DFT results

formula	space group	theory	result
SnCuYTe3	No. 62	r2SCAN+rVV10	nearest neighbours (Cu–Te) 2.58 Å; nearest neighbours (Y–Te) 3.02 Å; nearest neighbours (Sn–Te) 3.19 Å
Pb2SiO4	C2/c	r²SCAN	nearest neighbours (Si–O) 1.62 Å; nearest neighbours (Pb–O) 2.20 Å
CrV3Sb2P6O24	No. 1	r2SCAN+U	nearest neighbours (P–O) 1.50 Å; nearest neighbours (Cr–O) 1.90 Å; nearest neighbours (V–O) 1.90 Å; nearest neighbours (Sb–O) 2.10 Å
CuY2S4	No. 14	r²SCAN	nearest neighbours (S–S) 2.11 Å; nearest neighbours (Cu–S) 2.23 Å; nearest neighbours (Y–S) 2.72 Å
Si2PoSe3	No. 8	r2SCAN+rVV10	nearest neighbours (Si–Se) 2.29 Å; nearest neighbours (Si–Po) 2.60 Å
Ca3LaZn4	P4/mmm	r²SCAN	nearest neighbours (Ca–Zn) 3.18 Å; nearest neighbours (La–Zn) 3.18 Å
CeIr5	P6/mmm	r²SCAN	nearest neighbours (Ir–Ir) 2.63 Å; nearest neighbours (Ce–Ir) 3.04 Å
SnBa3S4	No. 221	r2SCAN+rVV10	nearest neighbours (Ba–S) 3.13 Å; nearest neighbours (Sn–S) 3.13 Å